Q: What does r2SCAN+rVV10 give for Cs2Yb2SbP [#99]?
A: The reflectance at 450 nm is 29 %, the reflectance at 550 nm is 23 %, the reflectance at 633 nm is 20 % and the reflectance at 650 nm is 20 %.

Task: estimate the r²SCAN result for Fe3Pt [#139].
Answer: reflectance at 450 nm 58 %, reflectance at 550 nm 59 %, reflectance at 633 nm 63 % and reflectance at 650 nm 62 %

Task: estimate the r²SCAN result for Hf2AuAl [#123].
Answer: reflectance at 450 nm 49 %, reflectance at 550 nm 53 %, reflectance at 633 nm 55 % and reflectance at 650 nm 55 %

Task: estimate the r²SCAN result for Cu4InP10 [#160].
Answer: reflectance at 450 nm 38 %, reflectance at 550 nm 36 %, reflectance at 633 nm 35 % and reflectance at 650 nm 34 %